We ran r2SCAN+rVV10 on the (101) surface of GeH3Cl in Cmc21 and found that its surface energy is 0.19 J/m2. When rhombohedral Nb2V3Ni in R-3m is calculated with r²SCAN, the electron occupation of the 4d subshell per niobium atom is 4.3, the mean energy of the filled niobium 4d states measured from the Fermi level is -1.96 eV, the electron occupation of the 3d subshell per vanadium atom is 4.0, the mean energy of the filled vanadium 3d states measured from the Fermi level is -1.66 eV, the electron occupation of the 3d subshell per nickel atom is 8.7 and the mean energy of the filled nickel 3d states measured from the Fermi level is -2.66 eV. We ran GGA-PBEsol on wurtzite manganese(II) oxide in P63mc (remark: not the ground state) and found that its minimum optical phonon frequency ω_min at the Γ point (imaginary modes negative) is 89.69 cm^-1. When zircon-type holmium arsenate (temperature: 600 K) is calculated with r²SCAN, the a-axis κph within one 100 nm crystallite is 3.8 W/(m K), the lattice thermal conductivity κL of an individual 100 nm crystallite along the b axis is 3.8 W/(m K) and the lattice thermal conductivity along the c axis within a single 100 nm grain is 4.6 W/(m K). When La on Hg's site in Hg3ZnS4 in P-43m (in the growth that favours it most) is calculated with r2SCAN+rVV10 with HSE06 band edges, the defect formation energy E^f for a mid-gap Fermi level is 0.88 eV. We ran r²SCAN on orthorhombic Ni6PdPt5 in Immm and found that its magnetisation μ0M is 0.57 T and its spin polarisation at the Fermi level is -65 %. When tetragonal Tb2Fe3Si5 in P4/mnc is calculated with r²SCAN, the Bader volume averaged over Tb sites is 15.5 Å3, the Bader volume averaged over Fe sites is 12.7 Å3 and the Bader volume averaged over Si sites is 15.4 Å3. When triclinic ZnHPO4·H2O in P1 is calculated with r2SCAN+rVV10, the net magnetization is 0.00 μB/atom.